Simulation summary

triclinic Na2Pd(SeO4)2 (P-1, triclinic), electron transport by r2SCAN+SOC (remark: The electrons are so heavy that they may hop rather than move in bands, which the calculation assumes) => Seebeck coefficient at 300 K (doping 1e+18 per cm³) -747 μV/K, Seebeck coefficient at 300 K (doping 1e+19 per cm³) -549 μV/K, Seebeck coefficient at 300 K (doping 1e+20 per cm³) -351 μV/K, Seebeck coefficient at 300 K (doping 1e+21 per cm³) -157 μV/K